Simulation summary

Formula & Space group & System & Functional & Remark & Result \\
\hline
MgCu2Ga & Fm-3m & - & r2SCAN & - & formation enthalpy -0.14 eV/atom \\
AuSiAs & R3m & (11-20) surface & r2SCAN & - & surface ionization potential (IP) 5.44 eV \\
BiInO$_{3}$(010) on top of LaYO$_{3}$(100) & - & - & r²SCAN+rVV10 with HSE06 band edges & - & E$_{v}$(BiInO$_{3}$) - E$_{v}$(LaYO$_{3}$) 0.56 eV \\
cobalt boride (CoB) & Pnma, #62 & (001) plane strained biaxially by +1.6%, remaining dimensions unchanged & r2SCAN & - & lowest ω$_{opt}$(Γ) (< 0 if imaginary) 182.2 cm-1 \\
C$_{4}$H$_{14}$F$_{2}$N$_{2}$O$_{10}$P$_{2}$U$_{2}$ & P$\bar{1}$, #2 & (10$\bar{2}$)-oriented surface, top layer OF, then 2 H & r²SCAN+rVV10 & - & surface energy per unit area 0.46 J/m2 \\
Y-Mg-Ag compound YMgAg$_{2}$ & Fm$\bar{3}$m, #225 & - & r2SCAN & metallic, and in good metals electrons carry most of the heat & Wiedemann–Franz electronic thermal conductivity at 300 K 31 W m⁻¹ K⁻¹; bulk/shear modulus ratio 4.04; longitudinal speed of sound 3.83 km s⁻¹; shear sound velocity 1.65 km s⁻¹; average sound speed v$_{avg}$ 1.87 km s⁻¹; θ$_{D}$ 201 K; minimum lattice contribution to the thermal conductivity 0.52 W m⁻¹ K⁻¹ \\
hafnium zirconium oxide (HfZrO$_{4}$) & Cmmm, #65 & Zr-site Ge & r²SCAN with HSE06 band edges & - & trap level E$_{t}$ − E$_{v}$ (0/+1) 0.73 eV; trap depth E$_{c}$ − E$_{t}$ (0/+1) 4.57 eV; trap level E$_{t}$ − E$_{v}$ (-2/0) 3.90 eV; trap depth E$_{c}$ − E$_{t}$ (-2/0) 1.40 eV \\
RuAs$_{2}$(010) on top of KTbS$_{2}$(0001) & - & - & r²SCAN+rVV10 with HSE06 band edges & 4f levels left out & E$_{v}$(RuAs$_{2}$) - E$_{v}$(KTbS$_{2}$) -0.66 eV; E$_{c}$(RuAs$_{2}$) - E$_{c}$(KTbS$_{2}$) -2.80 eV \\
calcium rhodium carbide (CaRh$_{3}$C) & Pm$\bar{3}$m, #221 & - & r2SCAN & - & closest Rh–C contact distance 2.07 angstrom; closest Ca–Rh contact distance 2.92 angstrom \\
Sr$_{3}$BiN(110) on top of InSb(110) & - & - & r²SCAN+rVV10 with HSE06 band edges & - & E$_{c}$(Sr$_{3}$BiN) - E$_{c}$(InSb) 0.64 eV \\
Sc-Hf-Co-Ru compound ScHfCoRu & F$\bar{4}$3m, #216 & - & r2SCAN & - & mean atomic volume 16.1 Å³ per atom \\
InMoO4 & C2/c & - & r²SCAN+U & - & shear modulus 58.0 GPa; Young's modulus 155 GPa; Poisson's ratio 0.34; density ρ 6.61 g/cm³; bulk modulus of elasticity 150 GPa; universal elastic anisotropy index 1.1 \\